Simulation summary

Q: What does r2SCAN+rVV10 give for Bi2CuInSe5 (Cmc21)?
A: The E above hull is 69 meV/atom, the atomisation energy per atom is 3.23 eV atom⁻¹, the density is 7.23 g cm⁻³ and the formation enthalpy with spin-orbit coupling is -0.366 eV atom⁻¹.

Q: What does HSE06 + spin-orbit coupling give for electrons in pyrite-type ZnSe2 (Pa-3)?
A: The S (600 K, doping 1e+18 cm⁻³) is -656 μV K⁻¹, the S (600 K, doping 1e+19 cm⁻³) is -458 μV K⁻¹, the S (600 K, doping 1e+20 cm⁻³) is -265 μV K⁻¹ and the S (600 K, doping 1e+21 cm⁻³) is -101 μV K⁻¹.